Calculated properties

compound  space group  method  cell volume [Å³]  number of atoms in the cell
TaTi$_2$W$_3$  P4/mmm, no. 123  HSE06  96.78  6